* C₂₀H₁₆Br₄FeS₈Se₈ (space group P1̄, no. 2), -0.5% uniaxial strain along [010]: rVV10 first-shell H bond distance (max.) 1.100 Å
* HSbS₂ (space group C2/m, no. 12), +0.8% biaxial strain in the (010) plane: r2SCAN+D3(BJ) first-shell H bond distance (max.) 1.351 Å, strain perpendicular to the (010) plane -0.199 %